Computed values

Experimentally, Cs2MgGe3Se8 (P212121) has a band gap of 2.04 eV (orthorhombic). Calculations on Cs2MgGe3Se8 (P212121) (geometry optimized at the r²SCAN+rVV10 level) with GLLB-SC yield a calculated min. direct gap of 2.91 eV.